Calculated properties

compound  symmetry  method  result
TlZr2AsSe2  P-3m1  r²SCAN+rVV10  conventional cell volume (6 atoms) 141.7 Å³
K2CaPbBr6  Fm-3m  r2SCAN  unit cell volume (Z = 4) 1560 Å³